DFT results

| Formula | Symmetry | System | Theory | Remark | Result |
|---|---|---|---|---|---|
| pyrochlore Lu₂Ti₂O₇ | - | at 3 gigapascals | HSE06+BSE | - | n_BSE(589 nm) 2.427 |
| K₃TmSi₂O₇ | P6₃/mcm, #193 | - | r2SCAN | - | electron DOS effective mass 0.57 m₀; Nc at 300 K 1.1e+19 cm⁻³; ΔE to next CB 0.55 eV; mh* 2.1 m₀; hole density-of-states effective mass 2.4 m₀; Nv at 300 K 9.5e+19 cm⁻³ |
| Sr₅(AsO₄)₃F | P6₃/m, #176 | (101̄1) face, a half layer of O termination above Sr, O, a half layer of O and SrAsO | r2SCAN | - | Δz of surface O (positive away from the slab center) -0.06 angstrom |
| AgPt2F11 | I4/mcm | - | r2SCAN | - | avg. Bader vol. (Ag) 17.2 Å^3; avg. Bader vol. (Pt) 11.5 Å^3; avg. Bader vol. (F) 13.8 Å^3 |
| NiAsS | Pca2₁, #29 | - | HSE06 | - | computed Eg (one spin channel) 2.16 eV |
| TaZr₂Mn | Immm, #71 | - | r²SCAN+rVV10 | - | atomic volume 18.0 A^3/atom |
| Zr2TiZn | P4/mmm | - | r2SCAN | - | magnetic moment 0.00 Bohr magnetons per atom |
| RhAuZn₄ | Immm, #71 | - | r2SCAN | - | ratio of absorption cross-section to particle volume for a small sphere suspended in water at wavelengths of 400 to 700 nm 17 μm²/μm³; ratio of absorption cross-section to particle volume for a small sphere suspended in water at wavelengths of 700 to 1350 nm 5.1 μm²/μm³ |
| ordered SnTe₀.₂₅S₀.₇₅ | Pm, #6 | temp. 300 K | r²SCAN+rVV10 | - | lattice heat conductivity 1.2 W m-1 K-1; κ_lat without phonon-isotope scattering 1.3 W m-1 K-1; phonon thermal conductivity for a grain size of 100 nm 1.0 W m-1 K-1; thermal diffusivity of the lattice 0.84 mm²/s; constant-volume volumetric heat capacity ρc_v 1.48 MJ/(m³ K); heat-capacity-weighted anharmonic linewidth-to-frequency ratio in percent 2.8 |
| CuGeSe₃ | C2/m, #12 | - | r²SCAN+rVV10 | - | bulk resistivity times mean free path along the axis where the product is largest 133 ×10⁻¹⁶ Ω m² |
| MgZrHg₂ | P4/mmm, #123 | - | r2SCAN | - | avg. Im ε_inter for λ from 800 to 2500 nm 30 |
| BeGeP₂ | I4̄2d, #122 | - | DD-RSH-CAM with spin-orbit coupling | - | computed VBM–CBM gap 1.66 eV |
| BiMnO(AsO4) | P-1 | - | r²SCAN+U | - | avg. Bader vol. (Bi) 20.0 Å^3; avg. Bader vol. (Mn) 10.3 Å^3; avg. Bader vol. (As) 7.9 Å^3; avg. Bader vol. (O) 14.6 Å^3 |
| ordered Sn₀.₂₅Ge₀.₂₅Si₀.₅ | I4̄2d, #122 | free holes | r²SCAN with spin–orbit coupling | The undoped crystal's own electrons and holes change the coefficient by 10 μV/K or more up to 10¹⁹ per cm³ at 900 K, and the second set's often at heavier doping and lower temperature too. Those values hang on the gap, and on giving electrons and holes the same relaxation time. r2SCAN usually makes a gap too narrow. HSE06 gives these bands a gap of 0.97 eV | thermopower S with 1e+18 carriers/cm³ at 300 K 409 uV/K; thermopower S with 1e+19 carriers/cm³ at 300 K 223 uV/K; thermopower S with 1e+20 carriers/cm³ at 300 K 92 uV/K; thermopower S with 1e+21 carriers/cm³ at 300 K 31 uV/K |
| VCrGaC | P6̄m2, #187 | - | r2SCAN | - | magnetic moment 0.00 Bohr magnetons per atom |
| anti-Ruddlesden-Popper Ba₄Bi₂O | - | (1 1 0) face | r²SCAN+rVV10 | - | surface energy σ 0.58 J/m² |
| CuMg₂(PO₄)₂ | P1̄, #2 | - | r2SCAN | - | elastic stiffness constant C45 -6.4 GPa; elastic stiffness constant C46 6.0 GPa; elastic stiffness constant C56 -2.0 GPa |
| Hf2Fe | I4/mcm | - | r²SCAN with spin–orbit coupling | - | orbital moment of Fe for c-axis magnetisation 0.023 μ_B |
| Li₂CaNpCl₈ | P1̄, #2 | - | r²SCAN+U | - | formation energy -2.21 eV per atom |
| Cu₄MnFe₃In₈O₂₀ | Pmm2, #25 | - | r²SCAN+U | - | magnetic moment 0.00 Bohr magnetons per atom |
| LaMn₂Si₂N | Cmmm, #65 | -1% uniaxial strain parallel to [100] | r2SCAN | - | magnetic moment 0.00 Bohr magnetons per atom |
| C₄H₁₂F₆N₁₀Si | P1̄, #2 | - | r²SCAN+rVV10 | - | elastic stiffness constant C11 67.4 GPa; elastic stiffness constant C12 24.0 GPa; elastic stiffness constant C13 33.7 GPa; elastic stiffness constant C22 33.5 GPa; elastic stiffness constant C23 30.4 GPa; elastic stiffness constant C33 51.9 GPa |
| Mg₃Pd₂Ag₂ | C2/m, #12 | - | r2SCAN | - | L* 91; CIELAB a* -2; CIELAB b* (+ yellow, − blue) 22; CIELAB chroma C* 22 |
| Re₅Si₃ | I4/mcm, #140 | - | LDA | - | magnetic moment 0.00 Bohr magnetons per atom |